Calculated properties

## PbCdNa2S2Se2 (Fmm2, No. 42)
DFT (r2SCAN) results
unit-cell volume: 945.2 Å³
number of formula units Z: 4

## SnAgLi2 (F-43m, No. 216)
PBEsol+D3(BJ) results
unit-cell volume (Z = 4): 257.8 Å³